Calculated properties

According to DFT-r2SCAN, KNa2RhF6 (P21/c) has an electron effective mass m$_n$* (density of states) of 42 mₑ, a conduction band effective density of states N$_c$ at room temperature of 6.9e+21 cm⁻³, an E$_{CB2}$ − E$_{CB1}$ of 0.00 eV, a hole effective mass of 37 mₑ, a hole DOS effective mass of 30 mₑ and a VB effective density of states at room temperature of 4.1e+21 cm⁻³. According to DFT-r2SCAN, Lu substituting for Y in ThSi2-type YSi2 (I41/amd) (1 in 10) has an average DOS within approximately ±0.4 eV of the Fermi level of 0.398 states/eV per atom. At the PET-OMat-S (machine-learned potential) level, Zr$_5$Al$_3$ (I4/mcm, no. 140) shows an atomic volume of 20.7 A^3/atom. According to DFT-r2SCAN, a Re atom occupying a Mo lattice site complexed with a P atom occupying a S lattice site (ReMo–PS) in molybdenite (moly disulfide) (P6$_3$/mmc, no. 194) (remark: the donor level of Re_Mo is probably too deep) has a binding energy (energy released on pairing) for P$_{\mathrm{S}}^{-}$ + Re$_{\mathrm{Mo}}^{+}$ -> (P$_{\mathrm{S}}$–Re$_{\mathrm{Mo}}$)$^{0}$ of 0.68 eV. According to DFT-r2SCAN, ordered Ba$_{0.5}$Ca$_{1.5}$Ge (Pmc2$_1$, no. 26) (for T = 300 K) has a κ$_{lat}$ of 0.84 W m⁻¹ K⁻¹, a lattice contribution to thermal conductivity in the isotopically pure limit of 0.85 W m⁻¹ K⁻¹, a lattice thermal conductivity including grain-boundary scattering (100 nm grains) of 0.71 W m⁻¹ K⁻¹, a lattice thermal diffusivity (D$_{lat}$) of 0.65 mm²/s, an isochoric volumetric heat capacity of 1.30 MJ/(m³ K) and a specific-heat-weighted anharmonic phonon linewidth in percent of frequency of 3.4. At the DFT-r2SCAN level, MgRh$_2$IrGe$_2$ (Pnma, no. 62) shows a net magnetic moment μ of 0.00 μB per atom. According to DFT-r2SCAN, Ca$_5$Ge$_3$O$_{11}$ (P$\bar{1}$, no. 2) has an elastic stiffness C11 of 124 GPa, an elastic stiffness C12 of 66.2 GPa, an elastic stiffness C13 of 37.1 GPa, an elastic stiffness C22 of 148 GPa, an elastic stiffness C23 of 55.9 GPa and an elastic stiffness C33 of 170 GPa. At the DFT-r2SCAN level, Zn$_2$InPN$_4$ (Pmn2$_1$, no. 31) (remark: signs depend on the cell's orientation) shows an electro-optic coefficient r$_{33}$ of -0.69 pm/V, an electro-optic coefficient r$_{51}$ of 0.53 pm/V, an electro-optic coefficient r$_{23}$ of -0.26 pm/V, an electro-optic coefficient r$_{13}$ of 0.15 pm/V and an electro-optic coefficient r$_{42}$ of 0.06 pm/V. At the DFT-r2SCAN level, Sc$_6$Ni$_2$Sb (Immm, no. 71) shows a total spin magnetic moment with spin-orbit coupling of 0.78 μB per formula unit. According to r²SCAN+rVV10 with HSE06 band edges, P63/mmc MgMoN2(10-12) on C2/m Al2O3(100) has an E$_v$(MgMoN$_2$) - E$_v$(Al$_2$O$_3$) of 3.17 eV and an E$_c$(MgMoN$_2$) - E$_c$(Al$_2$O$_3$) of -2.19 eV. According to DFT-r2SCAN, Ag$_8$Te (I4/mmm, no. 139) has a formation energy per atom of 0.02 eV atom⁻¹. At the DFT-r2SCAN level, Y2AgSn (P4/mmm) shows an a-axis length of 5.036 Å and a unit-cell edge length c of 3.991 Å. According to DFT-r2SCAN, Fe$_2$Co$_3$ (I4/mmm, no. 139) has a per cent change in a-axis length for a unit-cell volume change of 1 per cent of 0.34 and a % change in c per 1% change in cell volume of 0.33. At the r²SCAN shifted to the HSE06 gap level, Ag$_2$GeS$_3$ (Imm2, no. 44) shows a refractive index along the a axis at 589 nm of 2.31, an index of refraction along b at a wavelength of 589 nm of 2.86 and a RI at 589 nm (along c) of 3.09. At the DFT-r2SCAN level, InCrSe$_2$ (R3m, no. 160) shows an EFG V$_{zz}$ (In) of -2.98 ×10²¹ V/m², an In quadrupolar asymmetry parameter η$_Q$ of 0.00, a magnitude of C$_Q$(In) of 55.6 MHz, a highest-frequency In NQR line of 9.27 MHz, an EFG V$_{zz}$ (Cr) of 0.96 ×10²¹ V/m² and a Cr quadrupolar asymmetry parameter η$_Q$ of 0.00. According to DFT-r2SCAN, Ba$_2$Pd$_4$CuGe$_3$ (P$\bar{4}$m2, no. 115) has an EFG V$_{zz}$ (Ba) of 3.00 ×10²¹ V/m², a Ba quadrupolar asymmetry parameter η$_Q$ of 0.20, a magnitude of C$_Q$(Ba) of 17.1 MHz, a highest-frequency Ba NQR line of 8.61 MHz, an EFG V$_{zz}$ (Cu) of 2.37 ×10²¹ V/m² and a Cu quadrupolar asymmetry parameter η$_Q$ of 0.00. According to r²SCAN+rVV10, Cs2TaSBr5 (I4mm) has a rate of change of the band gap with pressure of -77.8 meV/GPa, a calculated band gap volume deformation potential of 1.21 eV, a calculated change in the smallest direct energy gap per unit volumetric strain of 1.23 eV and a B of 15.5 GPa. At the DFT-r2SCAN level, NaPbGaF$_6$ (P312, no. 149) shows an in-plane (ab) hole effective mass of 1.4 mₑ and an effective hole mass along the crystallographic c axis of 1.1 mₑ. According to DFT-HSE06, a Re atom occupying a Nb lattice site (ReNb) in BaNb$_2$O$_6$ (barium metaniobate) (Pbam, no. 55) (1 of 8 replaced) (remark: doubtful: differences from other cells or methods may come from unequal k-meshes, smearings or other settings) has a maximum local spin moment of 0.990 μB. At the DFT-r2SCAN level, Hf$_4$BiSbP$_2$ (P$\bar{6}$m2, no. 187) shows a plasma frequency of 2.44 eV, a r.m.s. Fermi speed of 4.64 ×10⁵ m/s, an interconnect figure of merit ρλ of 43.6 ×10⁻¹⁶ Ω m², a minimum plasma energy ħω_p of 2.13 eV, a ħω_p (max) of 2.58 eV and a ρλ product along the best axis of 37.7 ×10⁻¹⁶ Ω m². At the r²SCAN with HSE06 band edges level, a N atom occupying an O lattice site (NO) in ordered Hf$_{0.5}$Ti$_{0.5}$O$_2$ (I4$_1$/a, no. 88) (in the growth limit that most favours this defect) (remark: further charges may be stable) shows an E$_f$(q = +3, E$_F$ = E$_{VBM}$) of -2.73 eV, an E$_f$(q = 0, E$_F$ = E$_{VBM}$) of 2.42 eV and an E$_f$(q = -1, E$_F$ = E$_{VBM}$) of 4.13 eV. According to r²SCAN+rVV10 with HSE06 band edges, Fm-3m ScSe(100) on Im-3 IrP3(100) (remark: this method failed a lab check: a barrier's change between two metals on one substrate) has an n-type SBH of 0.73 eV and a p-type SBH of -0.03 eV. At the DFT-r2SCAN level, CeAl$_4$ (I4/mmm, no. 139) shows a real part of the dielectric constant at a wavelength of 633 nm of 1.8 and an absorptive part ε$_2$ of the complex permittivity for 633 nm light of 25. At the PET-OMat-S (machine-learned potential) level, Li$_3$AsO$_4$ (lithium orthoarsenate) (I$\bar{4}$2m, no. 121) shows a frequency of the lowest Γ-point optical mode (negative values denote imaginary frequencies) of 249.9 cm^-1.